PET-OMat-S+D3(BJ) (machine-learned potential) gives CuGaI<sub>4</sub> (C2/m) a cell volume (Z = 2) of 359.6 Å³.
r2SCAN+rVV10 predicts that TeO3 (P6322) has a cell volume (Z = 2) of 86.72 Å³ and a volume per atom of 10.84 Å³.